Calculated properties

Pb4Mg2S3Se3 [C2/m] by HSE06 hybrid DFT → cell volume V (24 atoms) 602.5 Å³
platinum rhodium boride PtRhB2 [I-4m2] by r2SCAN meta-GGA → cell volume 107.0 Å³, number of formula units Z 2
sodium plutonium molybdenum nitride Na4Pu3MoN8 [Cm] by r2SCAN meta-GGA → conventional cell volume 447.7 Å³, number of atoms in the cell 32, volume per atom 13.99 Å³
Ca-Ag-Sn compound Ca2AgSn [Fm-3m] by DFT (PBEsol) → unit-cell volume (Z = 4) 410.1 Å³
Nb-V-Al compound Nb5VAl2 [I4/mmm] by TM → unit cell volume 267.2 Å³, number of formula units Z 2, volume per atom 16.70 Å³
barium copper manganese selenide BaCuMnSe3 [P2_1/m] by DFT (PBEsol) → unit cell volume 270.8 Å³, number of formula units Z 2
PbBi2O6 [P-31m] by MACE-MPA-0 (machine-learned potential) → volume of the unit cell 150.7 Å³, number of atoms in the cell 9
ZnPbS2 [P4/mmm] by SevenNet-l3i5 (machine-learned potential) → cell volume 89.38 Å³, number of atoms in the cell 4
Sr3Ni2As4 [C2/m] by r2SCAN meta-GGA → cell volume 405.7 Å³, number of atoms in the cell 18
gadolinium oxide [P-4m2] by DFT (PBEsol) → unit cell volume (Z = 1) 79.61 Å³
strontium orthosilicate [Fddd] by r2SCAN meta-GGA → unit cell volume (Z = 8) 845.5 Å³
BaCaP2As2 [P-1] by BEEF-vdW → unit cell volume (12 atoms) 309.4 Å³
zirconium ruthenium bromide ZrRuBr6 [P31m] by vdW-DF2 → volume of the conventional unit cell 242.6 Å³, number of formula units Z 1, volume per atom 30.32 Å³
manganese platinum oxide MnPt3O8 [R-3m] by rev-vdW-DF2 → unit cell volume (hexagonal axes) 426.2 Å³, number of formula units Z 3, volume per atom 11.84 Å³
magnesium lanthanum tin oxide MgLa2SnO6 [R-3] by DFT (PBEsol) → cell volume V (hexagonal axes, Z = 3) 382.9 Å³
RbBe2CN3 [Cmcm] by r²SCAN+rVV10 → cell volume 398.7 Å³, number of formula units Z 4
SnCSi6 [Pm] by PET-OMat-S (machine-learned potential) → volume of the conventional unit cell (8 atoms) 150.4 Å³, volume per atom 18.80 Å³
Y-Sc-Ag-Cu compound YScAgCu [F-43m] by r2SCAN meta-GGA → unit-cell volume (16 atoms) 327.7 Å³
NaPrSeS [P4/mmm] by r²SCAN+rVV10 → unit cell volume (Z = 1) 102.1 Å³
CsIr2Ge2 [I4/mmm] by r2SCAN meta-GGA → unit cell volume (10 atoms) 250.2 Å³
hafnium gallium carbide Hf2GaC [R3m] by PET-OMat-S (machine-learned potential) → unit cell volume (hexagonal axes) 198.0 Å³, number of formula units Z 3, volume per atom 16.50 Å³
3C-silver by HSEsol → unit cell volume (4 atoms) 67.40 Å³
chalcopyrite magnesium silicon phosphide by RPBE → unit-cell volume 346.6 Å³, number of formula units Z 4
TiTa2Ge2Si4 [C222] by DFT (PBEsol) → unit cell volume (18 atoms) 263.4 Å³, volume per atom 14.63 Å³
Ba-La-Ga compound BaLa5Ga3 [Pnma] by r2SCAN meta-GGA → cell volume V (Z = 4) 1200 Å³
Cs2SrH2F2 [I4/mmm] by r²SCAN+rVV10 → cell volume V (14 atoms) 346.2 Å³, volume per atom 24.73 Å³
Ti-Ag compound Ti3Ag [P6_3/mmc] by HSE06 hybrid DFT → unit cell volume (Z = 2) 136.2 Å³
AcGe2 [P6/mmm] by r²SCAN+rVV10 → unit cell volume 78.06 Å³, number of atoms in the cell 3, volume per atom 26.02 Å³
Tb-V-Cd compound Tb3VCd5 [R-3] by DFT (PBE) → unit cell volume (hexagonal axes, 54 atoms) 1311 Å³, volume per atom 24.27 Å³
Co2MnS4 [Fd-3m] by r2SCAN meta-GGA → volume of the unit cell 896.0 Å³, number of formula units Z 8, volume per atom 16.00 Å³
cesium hexafluoromanganate(IV) [Fm-3m] by r²SCAN+U+rVV10 → conventional cell volume 685.8 Å³, number of atoms in the cell 36
Sc2TaCo [Imm2] by r²SCAN+rVV10 → cell volume V (8 atoms) 143.7 Å³